Q: What does r²SCAN give for Fe$_{5}$Pt$_{4}$ (I4/mmm)?
A: The states at Fermi level with spin-orbit coupling is 0.64 per eV per atom and the cohesive energy with spin-orbit coupling is 5.08 eV/atom.

Q: What does r²SCAN give for Pd$_{4}$CuAl (C2/m)?
A: The interband ε2 (0.5 eV) is 43, the interband ε2 (0.75 eV) is 27, the interband ε2 (1 eV) is 27, the interband ε2 (1.25 eV) is 26, the interband ε2 (1.5 eV) is 22 and the interband ε2 (2 eV) is 16.

Task: estimate the r2SCAN+rVV10 result for Rb$_{2}$Nb$_{3}$Cl$_{9}$ (C2/m).
Answer: density 3.49 g/cm³, energy above competing phases -25 meV/atom and cohesive energy 4.25 eV/atom

Q: What does r²SCAN give for Rb$_{2}$ZnH$_{4}$ (Pnma)?
A: The mean on site force constant (Rb) is 28 N/m, the mean on site force constant (Zn) is 171 N/m and the mean on site force constant (H) is 58 N/m.

Task: estimate the r²SCAN result for TaMnFe$_{4}$ (F-43m).
Answer: nearest neighbours (Fe–Fe) 2.39 Å, nearest neighbours (Mn–Fe) 2.81 Å and nearest neighbours (Ta–Fe) 2.81 Å

Task: estimate the r2SCAN+rVV10 result for hexagonal Si$_{3}$N$_{4}$(0001) covered by pyrochlore Bi$_{2}$Ir$_{2}$O$_{7}$(111).
Answer: shortest distance across 1.66 Å and interface dipole -0.44 eV

Task: estimate the WC result for MgInSnSb (P4mm).
Answer: density of states within about 0.2 eV of the Fermi level 0.396 states/eV per atom and mean Fermi velocity 9.317 10⁵ m/s

Task: estimate the rVV10 result for C7H8O2Te (P-1) (+0.75% uniaxial strain along [010]).
Answer: volume 10.6 Å³/atom

Q: What does DD-RSH-CAM give for V$_{P}$ in Sr$_{3}$(BO$_{3}$)P (P6$_{3}$/mmc)?
A: The transition level above valence band (+3/+2) is 0.15 eV, the transition level below conduction band (+3/+2) is 3.42 eV, the transition level above valence band (+2/+1) is 1.26 eV, the transition level below conduction band (+2/+1) is 2.31 eV, the transition level above valence band (+1/0) is 3.08 eV and the transition level below conduction band (+1/0) is 0.49 eV.

Task: estimate the r2SCAN+U result for K$_{2}$CuCoF$_{6}$ (P4/mmm).
Answer: interband ε2 (0.5 eV) 3.7, interband ε2 (0.75 eV) 1.3, interband ε2 (1 eV) 0.52, interband ε2 (1.25 eV) 0.11, interband ε2 (1.5 eV) 0.00 and interband ε2 (2 eV) 0.04

Task: estimate the r2SCAN0 result for KCaBO3 (C2/c).
Answer: volume 13.3 Å³/atom

Task: estimate the r2SCAN+rVV10 result for V$_{Se}^{0}$ in PtSe$_{2}$ (R-3m).
Answer: change of the net moment by a vacancy 0.00 μB

Task: estimate the r2SCAN+U result for MgAm6WO12 (R-3).
Answer: volume 14.8 Å³/atom

Task: estimate the CCSD(T) embedded in RPA+ result for Ru$_{i}$ migration in InP (zinc-blende, 1+ charge state, unpaired electrons: 3) (remark: The search reached its limit of time before it had tried every likely hop, so a lower path is likelier than usual; The program warned of embedding_open_shell_cut).
Answer: migration barrier (in all three dimensions) 0.63 eV

Q: What does r²SCAN give for Li$_{2}$TiTaIr$_{2}$Ga$_{2}$ (P-4m2)?
A: The mean Bader charge (Li) is 0.83 e, the mean Bader charge (Ti) is 1.37 e, the mean Bader charge (Ta) is 1.24 e, the mean Bader charge (Ir) is -2.18 e and the mean Bader charge (Ga) is 0.04 e.

Q: What does PET-OMat-S (machine-learned potential) give for ordered In$_{0.75}$Ga$_{0.25}$Sb (R-3m)?
A: The bulk modulus is 48 GPa.

Q: What does r2SCAN+rVV10 give for PtAuTe$_{4}$ (C2/m) (remark: metallic, and in good metals electrons carry most of the heat)?
A: The bulk over shear modulus is 1.84, the longitudinal sound speed is 3.28 km/s, the transverse sound speed is 1.84 km/s, the mean sound speed is 2.05 km/s, the Debye temperature is 207 K and the minimum lattice thermal conductivity is 0.45 W/(m K).

Task: estimate the r²SCAN result for BaMoS3 (P21/m).
Answer: density 4.06 g/cm³, energy above competing phases 79 meV/atom and cohesive energy 4.78 eV/atom

Q: What does HSE06 give for Ti$_{3}$GeO$_{8}$ (Immm)?
A: The net magnetic moment is 0.00 μB/atom.

Task: estimate the r²SCAN result for Ga$_{7}$B$_{3}$ (P2$_{1}$/m).
Answer: volume 16.9 Å³/atom

Q: What does r2SCAN+rVV10 give for CuPd(110) on top of VC(110)?
A: The spacing is 1.83 Å.

Task: estimate the Meep, on r2SCAN result for Ti$_{3}$Ta$_{4}$W$_{12}$Ru$_{4}$Os$_{4}$Sn$_{3}$ (Amm2).
Answer: wire grid's extinction ratio at 248 nm 36.7 dB and wire grid's transmittance at 248 nm 46 %

Q: What does HSE06 give for Ti$_{5}$Ni$_{3}$ (P4/mmm) (remark: without LO-TO splitting)?
A: The highest zone-center phonon frequency is 316 cm-1.

Task: estimate the r²SCAN result for SrCu$_{2}$Zn$_{5}$ (Immm).
Answer: nearest neighbours (Cu–Zn) 2.37 Å and nearest neighbours (Sr–Cu) 3.17 Å

Task: estimate the r²SCAN result for ordered Zr$_{0.5}$Ti$_{0.5}$O$_{2}$ (P2$_{1}$/c).
Answer: energy above hull 60 meV/atom, cohesive energy 7.10 eV/atom and density 4.85 g/cm³
Measurements on Zr0.5Ti0.5O2 (orthorhombic, Pbcn) find a density of 5.15 g/cm³ (theoretical density from unit cell).

Q: What does r2SCAN+rVV10 with HSE06 band edges give for a monoclinic MoO$_{2}$(010) contact to TiO$_{2}$(101) (P4$_{2}$/mnm), lattice match 2 (remark: this method failed a lab check: a barrier's change between two metals on one substrate)?
A: The electron barrier is 0.909 eV and the hole barrier is 2.47 eV.

Q: What does r2SCAN+rVV10 with HSE06 band edges give for the cubic Si(100)/cubic HfO$_{2}$(110) heterojunction?
A: The valence offset (film less substrate) is 3.46 eV and the conduction offset (film less substrate) is -0.860 eV.
In experiments on the interface of Si with HfO2, the valence band offset is 3.25 eV (Si's edge is the higher, film, XPS) and the conduction band offset is 1.47 eV (HfO2's edge is the higher, film, XPS).

Task: estimate the PBEsol+U result for α-NiMoO$_{4}$.
Answer: strongest infrared line 571 cm-1, strongest infrared line's intensity 1832 km/mol, total infrared intensity 5157 km/mol and highest polar longitudinal frequency 1013 cm-1

Q: What does LDA give for Ta$_{7}$Mo (I4/mmm) (+1.5% biaxial (001) strain at constant perpendicular cell length)?
A: The density of states within about 0.2 eV of the Fermi level is 1.258 states/eV per atom.

Q: What does PBEsol give for Ru$_{3}$Mo$_{3}$N$_{4}$ (P4mm)?
A: The volume is 11.0 Å³/atom.

Q: What does r²SCAN give for Zr$_{4}$Co$_{3}$Ir (Pmmm)?
A: The states at Fermi level with spin-orbit coupling is 0.59 per eV per atom and the cohesive energy with spin-orbit coupling is 5.81 eV/atom.

Q: What does r²SCAN give for ZrFeCo$_{4}$ (F-43m)?
A: The nearest neighbours (Co–Co) is 2.38 Å, the nearest neighbours (Fe–Co) is 2.79 Å and the nearest neighbours (Zr–Co) is 2.79 Å.